Simulation summary

Crystal	Symmetry	Functional	Result
orthorhombic Zr	Cmcm, No. 63	r²SCAN	unit cell volume 279.6 Å³; number of atoms in the cell 12; volume per atom 23.30 Å³
LaSc2AlN4	R3m	r²SCAN	unit cell volume (hexagonal axes, Z = 3) 291.2 Å³
Sn2PAs	R3m	LDA	volume of the unit cell (hexagonal axes, 12 atoms) 359.6 Å³; volume per atom 29.96 Å³
monoclinic ordered Al0.125Ga0.875P0.875Sb0.125	Cm, No. 8	PBE+D3(BJ)	cell volume (32 atoms) 688.7 Å³
Mn3GaC	Pm-3m	r²SCAN	unit cell volume (5 atoms) 62.95 Å³; volume per atom 12.59 Å³
trigonal Sb4PSe7	P-3m1, No. 164	rev-vdW-DF2	unit cell volume (Z = 1) 309.8 Å³; volume per atom 25.82 Å³
monoclinic MnBaLiF6	Cc, No. 9	PBE+U	unit-cell volume 556.9 Å³; number of formula units Z 4
HgGe2SnTe4	Cmmm	r²SCAN	unit cell volume 455.0 Å³; number of formula units Z 2
tetragonal CuPdCaP2	I-4m2, No. 119	PET-OMat-S (machine-learned potential)	volume of the unit cell 163.6 Å³; number of atoms in the cell 10; volume per atom 16.36 Å³
orthorhombic FeTaSi	Cmcm, No. 63	r²SCAN	cell volume (12 atoms) 161.6 Å³
Ga2SbAs	Pmn21	PBEsol+D3(BJ)	cell volume (8 atoms) 199.2 Å³; volume per atom 24.90 Å³
hexagonal TaAs	P-6m2, No. 187	GGA-PBEsol	unit cell volume (Z = 1) 34.01 Å³